When tetragonal AlCuIrCo (I-4m2, no. 119) is calculated with SevenNet-l3i5 (machine-learned potential), the volume of the conventional unit cell is 101.7 Å³ and the number of atoms in the cell is 8.
When orthorhombic TiZrSn2O6 (Amm2, no. 38) is calculated with SevenNet-l3i5 (machine-learned potential), the volume of the conventional unit cell is 291.2 Å³, the number of atoms in the cell is 20 and the volume per atom is 14.56 Å³.